Calculated properties

compound; space group; case; method; remark; result; lab value
monoclinic SrBiO3; -; fluorine on the oxygen site (F_{O}), atomic position 4e: 0.34, 0.04, 0.24; r2SCAN with HSE06 band edges; further charges may be stable; "(1+/1−) charge transition level above the VBM 0.83 eV; (1+/1−) charge transition level below the CBM 0.36 eV"; -
m-ZrO2; -; tantalum-vacancy pair (Ta_{Zr}–Vac_{O}); HSE06; -; "acceptor ionization energy (0/1−) 4.87 eV; (1−/3−) charge transition level above the VBM 5.17 eV"; -
orthorhombic Cu2MgSiSe2S2; No. 42; nitrogen on the selenium site (N_{Se}); DD-RSH-CAM; further charges may be stable; "acceptor ionization energy (0/1−) 1.20 eV; (0/1−) charge transition level below the CBM 1.80 eV"; -
orthorhombic La3CuO2S3; No. 62; cobalt on the copper site (Co_{Cu}); r2SCAN with HSE06 band edges; further charges may be stable; "(1+/0) charge transition level above the VBM 1.05 eV; donor ionization energy (1+/0) 0.78 eV"; -
CuGa2AsTe2; I-4m2; Mg on Ga's site; HSE06; -; "acceptor ionization energy (0/1−) 0.03 eV; (0/1−) charge transition level below the CBM 0.91 eV"; -
orthorhombic Sr2GaAlSe5; No. 36; aluminum vacancy defect (Vac_{Al}); HSE06; further charges may be stable; "(2−/3−) charge transition level above the VBM 1.27 eV; (2−/3−) charge transition level below the CBM 1.00 eV"; -
C; Fd-3m; Cu on C's site; r2SCAN with HSE06 band edges; -; "(2+/1+) charge transition level above the VBM 0.28 eV; (2+/1+) charge transition level below the CBM 5.02 eV; (1+/0) charge transition level above the VBM 1.42 eV; donor ionization energy (1+/0) 3.89 eV; acceptor ionization energy (0/1−) 2.55 eV; (0/1−) charge transition level below the CBM 2.75 eV"; -
beta-Si3N4; No. 176; aluminum on the silicon site (Al_{Si}); HSE06; -; "acceptor ionization energy (0/1−) 0.59 eV; (0/1−) charge transition level below the CBM 5.18 eV"; -
α-Ga2O3; -; chlorine on the oxygen site (Cl_{O}); r2SCAN with HSE06 band edges; further charges may be stable; "(1+/0) charge transition level above the VBM 4.60 eV; donor ionization energy (1+/0) 0.02 eV"; -
Ge-I; -; substitutional chromium (Cr_{Ge}); r2SCAN with HSE06 band edges; further charges may be stable; "acceptor ionization energy (0/1−) 0.31 eV; (0/1−) charge transition level below the CBM 0.46 eV"; Ge (Fd-3m): defect level above the valence band 0.12 eV (for Cr, 300 K, acceptor)
InGaZnO4; P2/m; Mg on Zn's site next to W on In's site, an ordered alloy; r2SCAN; -; (2+/1+) charge transition level above the VBM 1.79 eV; -
2H-MoS2; -; carbon-oxygen pair (C_{S}–O_{S}); r2SCAN; "C_S–O_S(0) has its parts in two layers; C_S–O_S(-1) has its parts in two layers"; acceptor ionization energy (0/1−) 0.41 eV; -